* Sc4TaN5 (I4/m): r2SCAN line resistivity at 8 nm linewidth and 300 K (square cross-section, r2SCAN) 35.3 μΩ-cm
* Dy2Pd2Pb (P4/mbm): r2SCAN line resistivity at 8 nm linewidth and 300 K (square cross-section, r2SCAN) 24.6 μΩ-cm
* CaBeSi (P63/mmc): r2SCAN line resistivity at 8 nm linewidth and 300 K (square cross-section, r2SCAN) 99.8 μΩ-cm
* ScMg3B8 (P6/mmm): r2SCAN line resistivity at 8 nm linewidth and 300 K (square cross-section, r2SCAN) 18.7 μΩ-cm